| Compound | Symmetry | Method | Remark | net magnetic moment [μB per formula unit] |
|---|---|---|---|---|
| BaCaGdBiO$_{6}$ | P$\bar{1}$ | r2SCAN | the magnetic order is undecided | 0.00 |
| K$_{2}$H$_{4}$CoS$_{2}$O$_{10}$ | P$\bar{1}$ | PBEsol+U | another spin order may be lower | 3.00 |
| MgTi2FeIr2Al2 | P-4m2 | r2SCAN | - | 0.00 |
| Rb2PbPu3O12 | R-3m | r2SCAN | - | 0.00 |
| Ba$_{3}$TaNbO$_{7}$ | I4mm | r2SCAN | - | 0.00 |
| Ni3Ag3O4 | R-3m | MN15-L | another spin order may be lower | 5.00 |
| Os$_{2}$Pt$_{2}$Ag | P$\bar{3}$m1 | BEEF-vdW | - | 0.00 |
| LaScSi$_{3}$ | Cmcm | r2SCAN+rVV10 | - | 0.00 |